Calculated properties

NaAgCl$_{2}$ in R$\bar{3}$m, #166 by r2SCAN meta-GGA => cell volume V (hexagonal axes) 260.6 Å³, number of formula units Z 3
MgCd$_{2}$Te$_{3}$ in Cmc2$_{1}$, #36 by PET-MAD-S 1.6+D3(BJ) (machine-learned potential) => unit cell volume 816.6 Å³, number of formula units Z 4
Na2MgZrSe4 in P2/m by r2SCAN meta-GGA => cell volume 184.5 Å³, number of atoms in the cell 8, volume per atom 23.06 Å³
Cu$_{2}$Ga$_{2}$SeS$_{3}$ in C2, #5 by r2SCAN meta-GGA => volume of the conventional unit cell 309.4 Å³, number of atoms in the cell 16, volume per atom 19.34 Å³
LaEr$_{3}$O$_{3}$N$_{2}$ in Cmcm, #63 by DFT (PBE) => volume of the conventional unit cell (Z = 4) 529.6 Å³, volume per atom 14.71 Å³
NaInGeF6 in P312 by PET-MAD-S 1.6 (machine-learned potential) => volume of the unit cell (Z = 1) 153.8 Å³, volume per atom 17.09 Å³
MgSc$_{3}$O in Pm$\bar{3}$m, #221 by optB88-vdW => volume of the unit cell (5 atoms) 89.99 Å³
CaCu5-type YCo$_{5}$ by DFT (PBEsol) => unit cell volume (Z = 1) 78.59 Å³